Calculated properties

[r2SCAN meta-GGA] YFe5B2 (space group Immm), (112) facet: surface energy = 2.4 J/m2
[r2SCAN meta-GGA] SnP4O11 (space group Cmce), (110) facet, terminated by O (out of PO2), with PO (out of PO2) and PO2 beneath: surface energy = 0.5 J/m2
[r2SCAN+U] NiAs-type manganese(II) oxide, (11-24) facet: surface energy = 1.1 J/m2
[r2SCAN meta-GGA] Y10Ga3Sb3 (space group P-62m), (10-10) facet, GaSb-terminated, with 2 Y beneath: surface energy = 1.1 J/m2
[r2SCAN meta-GGA] pyrite-type silicon diarsenide, (201) facet, As-terminated, with As beneath: surface energy = 0.6 J/m2
[HSE06 hybrid DFT] CeRh2Ge2 (space group I4/mmm), (100) facet, slab thickness = 6.2 Å (remark: doubtful: it includes the strain energy of another functional's geometry): surface energy = 1.6 J/m2
[r2SCAN meta-GGA] Zn3Si5C2N6 (space group I-43m), (110) facet: surface energy = 2.3 J/m2
[r2SCAN meta-GGA] KHg2 (space group Imma), (121) facet (remark: perhaps lowered by a distortion): surface energy = 0.2 J/m2